DFT results

Crystal, Space group, Method, Remark, Result
YBr3, P63/m, r2SCAN+rVV10, -, cell volume V 241.5 Å³; number of formula units Z 2
Mg2CdS2Se, R3m, GGA-PBEsol, -, cell volume V (hexagonal axes) 438.9 Å³; number of atoms in the cell 18
GeSi7, Cm, GFN1-xTB (tight binding), -, cell volume V 356.9 Å³; number of atoms in the cell 16
RuPuB4, Cmmm, GGA-PBEsol, not the ground state, cell volume V 238.0 Å³; number of formula units Z 4
Pd4RuSc5, P4/mmm, MS0, -, cell volume V (10 atoms) 175.7 Å³
chalcopyrite MnGeAs2, -, BLYP, -, cell volume V 401.3 Å³; number of atoms in the cell 16; volume per atom 25.08 Å³
HgO2, Pa-3, LDA, -, cell volume V 160.0 Å³; number of atoms in the cell 12
CSi2, P3m1, r²SCAN, -, cell volume V 146.8 Å³; number of atoms in the cell 12